Within HSE06, FeRb<sub>2</sub>Br<sub>4</sub> (I4/mmm) (remark: not the ground state) is found to have a unit-cell volume (14 atoms) of 485.2 Å³ and a volume per atom of 34.66 Å³.
Co2FeRuS5 (I-4) was studied in r2SCAN+rVV10, where its unit cell volume (Z = 16) equals 2241 Å³.
SnCd<sub>2</sub>SiN<sub>4</sub> (Pc) was studied in PBE, where its volume of the conventional unit cell (16 atoms) equals 224.8 Å³.
Y2Cu2Te3S (Cm) was studied in BLYP, where its cell volume V equals 451.6 Å³ and its number of formula units Z equals 2.
Pd<sub>5</sub>MgSrP<sub>2</sub> (P4/mmm) was studied in r2SCAN, where its conventional cell volume (9 atoms) equals 146.9 Å³.
BiMgKI<sub>6</sub> (P312) was studied in r2SCAN, where its conventional cell volume equals 399.2 Å³, its number of formula units Z equals 1 and its volume per atom equals 44.35 Å³.
Within r2SCAN+rVV10, Sb2AgTe4 (P3m1) is found to have a volume of the conventional unit cell (7 atoms) of 220.7 Å³.
Within r2SCAN, Ag6ZnGa (P-6m2) is found to have a unit cell volume of 133.5 Å³, a number of atoms in the cell of 8 and a volume per atom of 16.69 Å³.
Within r2SCAN, scandium(III) chloride (P6<sub>3</sub>/mcm) is found to have a unit cell volume (Z = 2) of 233.7 Å³.
W<sub>2</sub>SSe<sub>3</sub> (Cm) was studied in r2SCAN+D3(BJ), where its unit-cell volume equals 477.9 Å³ and its number of atoms in the cell equals 24.
magnesium sulphide (P4<sub>2</sub>/mnm) was studied in r2SCAN, where its volume of the unit cell equals 189.2 Å³ and its number of atoms in the cell equals 8.
Sn<sub>2</sub>CuAu (P-3m1) was studied in PBE, where its unit cell volume equals 85.82 Å³, its number of atoms in the cell equals 4 and its volume per atom equals 21.45 Å³.
VTaZr<sub>2</sub>N<sub>4</sub> (P3m1) was studied in MS-B86bl, where its unit cell volume (Z = 1) equals 86.77 Å³.
Within BLYP, gray arsenic (R-3m) (remark: it relaxed far from the starting structure) is found to have a volume of the unit cell (hexagonal axes) of 358.0 Å³, a number of atoms in the cell of 6 and a volume per atom of 59.67 Å³.
AsSeI (P2<sub>1</sub>/c) was studied in r2SCAN+rVV10, where its unit cell volume equals 360.6 Å³ and its number of atoms in the cell equals 12.
Within PBE, Hf<sub>3</sub>Sb (P6<sub>3</sub>/mmc) is found to have a unit-cell volume of 172.6 Å³ and a number of atoms in the cell of 8.
Within r2SCAN, RbLiI2 (Cmcm) is found to have a conventional cell volume (16 atoms) of 642.4 Å³.
Within PBEsol, tungsten triselenide (P6/mmm) is found to have a cell volume of 380.8 Å³ and a number of formula units Z of 3.
NbZrSi (P4/nmm) was studied in r2SCAN, where its cell volume V (Z = 2) equals 109.0 Å³.
AlMnW (I4mm) was studied in r2SCAN, where its unit-cell volume (Z = 2) equals 80.70 Å³ and its volume per atom equals 13.45 Å³.
Ni<sub>2</sub>La<sub>3</sub> (Fmmm) was studied in MACE-MPA-0 (machine-learned potential), where its unit-cell volume equals 512.5 Å³, its number of atoms in the cell equals 20 and its volume per atom equals 25.62 Å³.
Zn<sub>5</sub>Pd<sub>4</sub>Ta (P4/mmm) was studied in r2SCAN, where its unit cell volume equals 142.9 Å³ and its number of formula units Z equals 1.
Within r2SCAN, W<sub>3</sub>SiN<sub>5</sub> (P-3) is found to have a cell volume (54 atoms) of 581.6 Å³.
Ir3AgCu4 (Pmm2) was studied in SG4, where its cell volume equals 105.9 Å³ and its number of atoms in the cell equals 8.